Calculated properties

[r2SCAN] monoclinic Sm3OSF5 (Pm, no. 6): cell volume V (20 atoms) = 297.8 Å³
[vdW-DF3-opt2] tetragonal TiIrRhPb (I-4m2, no. 119): cell volume V (8 atoms) = 130.7 Å³
[PBEsol] W3CoSi8 (Immm): cell volume V (Z = 2) = 313.3 Å³
[LDA] tetragonal LiCa2LaTi4O12 (I4/mmm, no. 139): cell volume V (Z = 2) = 444.9 Å³
[PBEsol] orthorhombic PtPdSi2 (Pmn21, no. 31): cell volume V (Z = 2) = 117.8 Å³
[r²SCAN+rVV10] orthorhombic CuInSe2 (copper indium selenide) (Pbam, no. 55): cell volume V = 386.7 Å³, number of formula units Z = 4, volume per atom = 24.17 Å³
[r2SCAN] tetragonal InSnTaO6 (P42nm, no. 102): cell volume V (18 atoms) = 220.1 Å³
[HSE06] SrMgZn2HF7 (Amm2): cell volume V = 311.8 Å³, number of formula units Z = 2
[r2SCAN] orthorhombic YTaSi2 (Pmc21, no. 26): cell volume V (Z = 2) = 142.4 Å³, volume per atom = 17.81 Å³
[PET-OMAD-S (machine-learned potential)] tetragonal CdMg2S3 (I-4m2, no. 119): cell volume V (Z = 2) = 278.9 Å³, volume per atom = 23.24 Å³
[PBEsol] Co4Al3Ni3 (P3m1): cell volume V (10 atoms) = 115.2 Å³
[r²SCAN+rVV10] SrAs2Se4 (P1): cell volume V = 199.8 Å³, number of formula units Z = 1
[PBEsol] cubic CeNi (Pm-3m, no. 221): cell volume V = 37.51 Å³, number of atoms in the cell = 2, volume per atom = 18.75 Å³
[HSEsol] tetragonal MgInAlTe4 (I-4, no. 82): cell volume V = 459.3 Å³, number of atoms in the cell = 14
[LAK] tetragonal Ti2TaPd (P4/mmm, no. 123): cell volume V = 69.06 Å³, number of atoms in the cell = 4, volume per atom = 17.26 Å³
[PET-OMat-S (machine-learned potential)] tetragonal ordered Ga0.5Al0.5P (P-4m2, no. 115): cell volume V = 83.52 Å³, number of atoms in the cell = 4